r2SCAN+rVV10 run on melt-quenched amorphous 77.7SiO2·16MgO·6.4Y2O3 (remark: a learned potential made the glass) finished: minimum thermal conductivity κ_min at room temperature from the Cahill model = 1.1 W/(m K), high-temperature limit of the Cahill-Pohl minimum thermal conductivity = 1.3 W/(m K), longitudinal wave velocity = 5.88 km s⁻¹, v_T = 3.43 km s⁻¹
r2SCAN+rVV10 run on melt-quenched amorphous 56.3SiO2·14.9Al2O3·28.7BaO (remark: a learned potential made the glass) finished: minimum thermal conductivity κ_min at room temperature from the Cahill model = 0.86 W/(m K), high-temperature limit of the Cahill-Pohl minimum thermal conductivity = 0.95 W/(m K), longitudinal wave velocity = 4.84 km s⁻¹, v_T = 2.74 km s⁻¹
r2SCAN+rVV10 run on amorphous Hf50Mg50 oxide (remark: a learned potential made the glass) finished: minimum thermal conductivity κ_min at room temperature from the Cahill model = 1.0 W/(m K), high-temperature limit of the Cahill-Pohl minimum thermal conductivity = 1.1 W/(m K), longitudinal wave velocity = 5.26 km s⁻¹, v_T = 2.70 km s⁻¹
r2SCAN+rVV10 run on melt-quenched amorphous Ga8Si29Te63 (remark: a learned potential made the glass; its conductivities tend to be high) finished: minimum thermal conductivity κ_min at room temperature from the Cahill model = 0.25 W/(m K), high-temperature limit of the Cahill-Pohl minimum thermal conductivity = 0.26 W/(m K), longitudinal wave velocity = 2.35 km s⁻¹, v_T = 1.31 km s⁻¹